Calculated properties

Within r2SCAN + SOC, p-type carriers in Ba5SeS4 (Immm) is found to have a thermoelectric power at 300 K and a carrier density of 1e+18 cm⁻³ of 608 uV/K, a thermoelectric power at 300 K and a carrier density of 1e+19 cm⁻³ of 412 uV/K, a thermoelectric power at 300 K and a carrier density of 1e+20 cm⁻³ of 231 uV/K and a thermoelectric power at 300 K and a carrier density of 1e+21 cm⁻³ of 79 uV/K.
ScZrCoZn (P4mm) was studied in r²SCAN, where its shear elastic modulus equals 56.6 GPa, its Young's modulus (Y) equals 144 GPa, its transverse contraction ratio equals 0.27, its density ρ equals 6.24 g/cm^3, its bulk modulus under hydrostatic loading equals 103 GPa and its universal anisotropy index A^U equals 0.22.
Within r2SCAN+rVV10 with HSE06 band edges, a PrScO3 (101)/SrTiO3 (100) heterostructure, coincidence cell 3 (remark: 4f levels left out) is found to have a valence band offset ΔEv (positive if lower in the substrate) of 0.0850 eV and a conduction band offset ΔEc (positive if lower in the substrate) of 2.82 eV.
a LaOF (100)/SrTiO3 (100) heterostructure, coincidence cell 2 was studied in r2SCAN+rVV10 with HSE06 band edges, where its valence band offset ΔEv (positive if lower in the substrate) equals -0.150 eV and its conduction band offset ΔEc (positive if lower in the substrate) equals 2.91 eV.
W2IrRu (I4/mmm) (at the lattice parameters of W2IrCo) was studied in PBEsol, where its lowest ω_opt(Γ) (< 0 if imaginary) equals 151.4 cm⁻¹.
amorphous aluminum hafnium silicon oxide (Hf/(Al+Hf+Si) = 0.2, Si/(Al+Hf+Si) = 0.2) was studied in r²SCAN (remark: a learned potential made the glass), where its static relative permittivity equals 9.339.
Within HSE06, Rb2VO(P2O7) (Pnma) is found to have a calculated lowest direct bandgap of 4.45 eV.
Li2Tl2US4 (C2/m) was studied in r²SCAN, where its site-projected magnetic moment of U equals 1.91 μB.
Cu2Ga2Te3Se (C2) was studied in HSE06, where its calculated lowest direct bandgap equals 1.34 eV and its calculated Eg (with SOC) equals 1.15 eV.
Within PBEsol, HfZnGa2 (P4/mmm) is found to have a density ρ of 10.00 g/cm^3, an E_hull (compound itself excluded from the hull) of -5 meV atom⁻¹ and a N(EF) of 0.26 per eV per atom.
Within r²SCAN, Cs3NaCd2F9 (P-3m1) is found to have an enthalpy of formation of -2.6 eV per atom.
PbNb2O6 (C2/m) (under biaxial strain of -1.5% in the (001) plane) was studied in PBEsol, where its energy relative to the unstrained structure equals 3.964 meV atom⁻¹ and its mean in-plane stress σ∥ (positive = tensile) equals -2.877 GPa.